Computed values

According to MACE-MPA-0 (machine-learned potential), tetragonal sodium gallium iodide (NaGaI₄) [I-4] has a shear modulus (Hill average) of 1.56 GPa, a Young's modulus (Hill average) of 4.04 GPa, an elastic constant C11 of 3.41 GPa, an elastic constant C12 of 2.21 GPa, an elastic constant C13 of 3.63 GPa and an elastic constant C33 of 9.04 GPa.
At the r²SCAN level, orthorhombic InSbS₄ [Imma] shows a highest polar longitudinal frequency of 347 cm-1.
At the r²SCAN level, hexagonal magnesium gallium phosphide (MgGa₂P₂) [P6₃/mmc] shows a computed band gap of 0.0 eV.
At the r2SCAN+rVV10 level, non-crystalline Si–B–C (77 at.% Si, 18 at.% B and 5 at.% C, density 2.479 g/cm³) (remark: a learned potential made the glass) shows a pressure of 1.1 GPa.
According to HSE06, zinc-blende BN has a net magnetic moment of 0.0 μB per atom.
According to r2SCAN+rVV10, the tetragonal Ca₄As₂O(001)/tetragonal Bi₂OS₂(001) interface has a work of separation of 0.53 J/m² and a shortest distance across of 3.00 Å.
According to PBEsol, monoclinic barium strontium zinc telluride (BaSr₂ZnTe₄) [P2/m] (remark: without LO-TO splitting) has a highest zone-center phonon frequency of 161 cm⁻¹.
According to r2SCAN shifted to the HSE06 gap, monoclinic barium hafnium tantalum oxide (Ba₃HfTa₄O₁₅) [Pc] has a refractive index at 589 nm (along c) of 2.12, a refractive index at 589 nm (along b) of 2.12 and a refractive index at 589 nm (along a) of 2.15.
According to r²SCAN, orthorhombic Sr₃Ge₂Si₂ [Immm] (remark: metallic, and in good metals electrons carry most of the heat) has a bulk over shear modulus of 1.44, a longitudinal sound speed of 4.66 km/s, a transverse sound speed of 2.80 km/s, a mean sound speed of 3.10 km/s, a Debye temperature of 310 K and a minimum lattice thermal conductivity of 0.65 W/(m K).
According to r²SCAN, CaInGaF6 [P312] has a field gradient Vzz (F) of 8.28 ×10²¹ V/m² and a field gradient's asymmetry (F) of 0.26.
At the PET-MAD-S 1.6 (machine-learned potential) level, triclinic SnHgCuNaSSe₃ [P1] shows a formation energy of -0.5 eV per atom.
According to r2SCAN+rVV10, Pbcn W2C(101) on R-3m LaSb5O12(10-11) has a shortest distance across of 1.92 Å and an interface dipole of -0.748 eV.
At the r²SCAN level, Sr3NF3 [P21/m] shows a computed smallest direct gap of 1.911 eV.
According to r2SCAN with HSE06 band edges, a copper-site vacancy (V_Cu) in orthorhombic potassium bismuth copper sulfide (KBi₂CuS₄) [Cmc2₁] (remark: further charges may be stable) has a transition level above valence band (0/-1) of 0.17 eV and a transition level below conduction band (0/-1) of 1.33 eV.
According to r²SCAN, cubic Au₂PdIn intermetallic [F-43m] has an electrons per atom (filled shells, Au 5d) of 9.7, a band centre from the Fermi level (filled shells, Au 5d) of -4.74 eV, an electrons per atom (filled shells, Pd 4d) of 9.4, a band centre from the Fermi level (filled shells, Pd 4d) of -2.72 eV, an electrons per atom (filled shells, In 5s) of 1.2 and a band centre from the Fermi level (filled shells, In 5s) of -6.47 eV.
According to PBEsol, cubic Sc₄GeTe₃ [Pm-3m] (Immm ordering, 50% unlike pairs) has a volume of 23 Å³ per atom.
At the r²SCAN level, cubic Mg₂IrAl intermetallic [F-43m] shows a formation energy of -0.4 eV per atom.
According to r2SCAN shifted to the HSE06 gap, triclinic magnesium molybdenum sulfide (MgMo₃S₄) [P-1] has a refractive index at long wavelengths of 3.49, an electronic permittivity of 12.2, a refractive index at 589 nm of 4.40, a birefringence at long wavelengths of 0.181, a birefringence at 589 nm of 0.612 and an onset of direct absorption at 1 per μm of 2.08 eV.
At the r²SCAN level, orthorhombic TiPt intermetallic [Cmcm] shows a computed band gap with spin-orbit coupling of 0.00 eV.
According to HSE06, rhombohedral europium cadmium iodide (EuCd₂I₆) [R-3m] has a computed band gap of 2.1 eV.
At the r2SCAN+rVV10 level, triclinic manganese titanium telluride (MnTi₅Te₁₀) [P-1] shows a computed band gap with spin-orbit coupling of 0.00 eV.
At the r²SCAN level, tetragonal ScNi₂Ga₂ intermetallic [I4/mmm] shows a reflectance (450 nm) of 44 %, a reflectance (550 nm) of 45 %, a reflectance (633 nm) of 55 % and a reflectance (650 nm) of 56 %.
According to r2SCAN+rVV10, Rb2SrNpS4 [P2/m] has a hole mass (along a) of 1.0 m_e, a hole mass (along b) of 4.6 m_e and a hole mass (normal to the ab plane) of 12 m_e.
At the r2SCAN+rVV10 level, a (1 1 0) slab of tetragonal silver indium gallium telluride (Ag₂InGaTe₄) [I-4] (Te-terminated, with AgIn beneath and, on the other side, AgGaTe₂-terminated, with Te beneath) shows a mean surface energy of 0.39 J/m² and a mean tensile surface stress averaged over directions of 0.6 N/m.